Calculated properties

## orthorhombic Ni-Rh-Zn compound Ni2RhZn3 (Cmmm)
r²SCAN results
energy above hull: 0.0 meV/atom
cohesive energy: 3.53 eV/atom
states at Fermi level: 0.26 per eV per atom
unenhanced Sommerfeld coefficient: 3.66 mJ/(mol K²)
density: 9.47 g/cm³

## triclinic Sc-Ta-Nb compound ScTaNb4 (P-1)
r²SCAN results
energy above hull: 102 meV/atom
cohesive energy: 6.19 eV/atom
states at Fermi level: 1.19 per eV per atom
unenhanced Sommerfeld coefficient: 16.80 mJ/(mol K²)
density: 8.79 g/cm³
formation energy with spin-orbit coupling: 0.098 eV/atom